half-Heusler TaRuSb by r²SCAN, at 300 K with vibrations → volume at 300 K with vibrations by r2SCAN 19.53 Å³ per atom